Calculated properties

PtNi3Si2 (space group No. 99) / r2SCAN meta-GGA / n(Ni 3d) per atom summed over filled states 8.9 / centre of gravity of the occupied Ni 3d states with respect to the Fermi energy -2.61 eV / n(Pt 5d) per atom summed over filled states 9.0 / centre of gravity of the occupied Pt 5d states with respect to the Fermi energy -4.74 eV / n(Si 3p) per atom summed over filled states 3.0 / centre of gravity of the occupied Si 3p states with respect to the Fermi energy -5.24 eV
ZrCoIn (space group P-62m) / r2SCAN meta-GGA / n(In 5p) per atom summed over filled states 2.4 / centre of gravity of the occupied In 5p states with respect to the Fermi energy -2.71 eV
Pb4InAc2Li3 (space group No. 115) / r2SCAN meta-GGA / n(In 5p) per atom summed over filled states 2.0 / centre of gravity of the occupied In 5p states with respect to the Fermi energy -3.35 eV / n(Pb 6s) per atom summed over filled states 1.5 / centre of gravity of the occupied Pb 6s states with respect to the Fermi energy -8.82 eV / n(Pb 6p) per atom summed over filled states 3.0 / centre of gravity of the occupied Pb 6p states with respect to the Fermi energy -2.14 eV
Ti3Co2Ag (space group P4/mmm) / r2SCAN meta-GGA / n(Ti 3d) per atom summed over filled states 2.9 / centre of gravity of the occupied Ti 3d states with respect to the Fermi energy -1.90 eV / n(Co 3d) per atom summed over filled states 7.8 / centre of gravity of the occupied Co 3d states with respect to the Fermi energy -2.51 eV / n(Ag 4d) per atom summed over filled states 9.7 / centre of gravity of the occupied Ag 4d states with respect to the Fermi energy -5.32 eV
C10H12Br2O2 (space group No. 2) / r2SCAN+rVV10 / n(Br 4p) per atom summed over filled states 5.1 / normalized first moment of the occupied Br 4p projected density of states about the VBM -2.46 eV
K2PbSe2O6 (space group No. 166) / r2SCAN meta-GGA / n(Se 4p) per atom summed over filled states 2.2 / normalized first moment of the occupied Se 4p projected density of states about the VBM -5.09 eV / n(O 2p) per atom summed over filled states 4.9 / normalized first moment of the occupied O 2p projected density of states about the VBM -2.85 eV
PdTeO4 (space group No. 60) / r2SCAN meta-GGA / n(Pd 4d) per atom summed over filled states 8.4 / normalized first moment of the occupied Pd 4d projected density of states about the VBM -2.49 eV / n(Te 5s) per atom summed over filled states 0.8 / normalized first moment of the occupied Te 5s projected density of states about the VBM -11.12 eV / n(Te 5p) per atom summed over filled states 1.3 / normalized first moment of the occupied Te 5p projected density of states about the VBM -7.21 eV
PdLaSi2 (space group No. 63) / r2SCAN meta-GGA / n(Si 3p) per atom summed over filled states 2.8 / centre of gravity of the occupied Si 3p states with respect to the Fermi energy -3.21 eV
PbKAsCl6 (space group No. 149) / r2SCAN+rVV10 / n(K 3p) per atom summed over filled states 6.0 / normalized first moment of the occupied K 3p projected density of states about the VBM -11.87 eV / n(Pb 6s) per atom summed over filled states 2.0 / normalized first moment of the occupied Pb 6s projected density of states about the VBM -5.83 eV / n(Pb 6p) per atom summed over filled states 1.2 / n(As 4s) per atom summed over filled states 2.0
MnCuNaSe2S (space group No. 63) / r2SCAN meta-GGA / n(Cu 3d) per atom summed over filled states 9.6 / centre of gravity of the occupied Cu 3d states with respect to the Fermi energy -2.60 eV / n(Mn 3d) per atom summed over filled states 5.3 / centre of gravity of the occupied Mn 3d states with respect to the Fermi energy -3.46 eV / n(Se 4p) per atom summed over filled states 4.8 / centre of gravity of the occupied Se 4p states with respect to the Fermi energy -2.92 eV
Ac2B4O9 (space group No. 2) / r2SCAN meta-GGA / n(Ac 6d) per atom summed over filled states 1.0 / normalized first moment of the occupied Ac 6d projected density of states about the VBM -2.57 eV / n(Ac 5f) per atom summed over filled states 0.4 / normalized first moment of the occupied Ac 5f projected density of states about the VBM -2.19 eV / n(B 2p) per atom summed over filled states 1.0 / normalized first moment of the occupied B 2p projected density of states about the VBM -5.10 eV
Rh5Ta4As5 (space group No. 82) / r2SCAN meta-GGA / n(Ta 5d) per atom summed over filled states 3.8 / normalized first moment of the occupied Ta 5d projected density of states about the VBM -2.54 eV / n(Rh 4d) per atom summed over filled states 8.3 / normalized first moment of the occupied Rh 4d projected density of states about the VBM -3.10 eV / n(As 4s) per atom summed over filled states 1.6 / normalized first moment of the occupied As 4s projected density of states about the VBM -11.34 eV